DFT results

Mg5CaS6 [C2/m, monoclinic], at 600 K; DFT (r2SCAN); wavenumber below which vibrational modes carry 50% of the heat current: 92 cm⁻¹; wavenumber below which vibrational modes carry 90% of the heat current: 232 cm⁻¹
RhMnBaO6 [P312, trigonal]; DFT (r2SCAN); number of electrons in occupied 2p states per O atom: 4.9; centroid of the occupied O 2p PDOS (E_VBM = 0): -2.99 eV